Computed values

crystal  symmetry  functional  remark  result
AgSi2Bi3  Cc, #9  PET-OMAD-S (machine-learned potential)  -  cell volume 749.1 Å³; number of formula units Z 4
La2YSc  Pmmm, #47  PBEsol  doubtful: it relaxed to a cell whose proportions differ from the given one's by over 8%  unit cell volume (Z = 1) 122.5 Å³
CdHg3S3Se  Amm2, #38  LDA  -  unit cell volume 407.3 Å³; number of formula units Z 2
MoAg  Cmmm  PBE  -  cell volume V (4 atoms) 65.71 Å³; volume per atom 16.43 Å³
CoCr2Te4  C2/m, #12  r2SCAN  -  unit cell volume 324.7 Å³; number of formula units Z 2
Na2Ag2F13  P1, #1  r2SCAN  -  volume of the conventional unit cell (Z = 1) 243.4 Å³
ZrV2N  P4/nmm, #129  PET-OMAD-S (machine-learned potential)  -  cell volume V (8 atoms) 101.8 Å³; volume per atom 12.72 Å³
Co3O2F4  C2/m  r2SCAN  -  volume of the conventional unit cell 190.1 Å³; number of formula units Z 2
LiInZrS4  Imma, #74  r2SCAN  -  volume of the unit cell (28 atoms) 617.4 Å³
NiIrO4  Cmmm, #65  r2SCAN  -  volume of the unit cell 121.8 Å³; number of formula units Z 2; volume per atom 10.15 Å³
ordered Hf0.5Zr0.5Se5  Amm2, #38  HSE06+D3(BJ)  -  volume of the unit cell 587.9 Å³; number of atoms in the cell 24
KYCrO3  Imm2, #44  PBEsol  not the ground state  cell volume 157.9 Å³; number of atoms in the cell 12
wurtzite magnesium telluride  P6_3mc, #186  PET-OMat (a learned potential that was trained on PBE), at its own relaxed structure and not DFT's  -  unit-cell volume (4 atoms) 138.0 Å³; volume per atom 34.51 Å³
MnRh6Co  P-6m2  PBE  -  unit cell volume 108.8 Å³; number of formula units Z 1
AgHg2InSe4  I-42m, #121  LDA  -  unit cell volume (Z = 2) 438.4 Å³
CaPb3F8  I4/mmm  r2SCAN  -  unit-cell volume 391.0 Å³; number of atoms in the cell 24
copper cobalt tin sulfide (Cu2CoSnS4)  I-42m, #121  PBEsol  -  cell volume 297.3 Å³; number of atoms in the cell 16
BaYS2  R-3m, #166  r²SCAN+rVV10  -  unit cell volume (hexagonal axes, Z = 3) 307.2 Å³
zinc arsenide (Zn3As2)  Ia-3, #206  PET-OMat-S (machine-learned potential)  -  unit cell volume (Z = 16) 1693 Å³; volume per atom 21.16 Å³
Mg2CdIn  I4/mmm, #139  r2SCAN  -  unit-cell volume 175.1 Å³; number of formula units Z 2
α-AuO2F6  -  r²SCAN+D3(BJ)  -  volume of the unit cell (9 atoms) 112.7 Å³
Rh5CuAl6  Cmmm, #65  r²SCAN+rVV10  -  unit cell volume (Z = 2) 314.6 Å³
Ru7Al2  P-3m1, #164  PET-OMat-S (machine-learned potential)  -  unit cell volume (9 atoms) 126.1 Å³
Ag2MnF6  P-3m1, #164  r2SCAN  -  unit cell volume 110.1 Å³; number of atoms in the cell 9
MoSSe  P63mc  GFN1-xTB (tight binding)  doubtful: it relaxed to a cell whose proportions differ from the given one's by over 8%  cell volume V 113.4 Å³; number of formula units Z 2
HfMoSi  F-43m  r2SCAN  -  cell volume (12 atoms) 230.2 Å³; volume per atom 19.18 Å³
Li12Pa3MoSe16  P1, #1  r2SCAN  -  volume of the unit cell (32 atoms) 690.6 Å³
Hg5SSeTe3  R3m, #160  PET-MAD-S 1.6 (machine-learned potential)  -  cell volume V (hexagonal axes, 30 atoms) 973.6 Å³; volume per atom 32.45 Å³
tungsten oxytrichloride (WOCl3)  P-1, #2  r²SCAN+rVV10  -  unit cell volume 218.5 Å³; number of formula units Z 2
Mg2Pb3  R-3m, #166  LDA  -  conventional cell volume (hexagonal axes) 387.9 Å³; number of formula units Z 3
BaSn2Ge2  I4/mmm, #139  PET-OMat-S (machine-learned potential)  -  conventional cell volume (10 atoms) 294.9 Å³; volume per atom 29.49 Å³
TiSnSb  Fddd, #70  r2SCAN  -  unit-cell volume 1047 Å³; number of formula units Z 16; volume per atom 21.82 Å³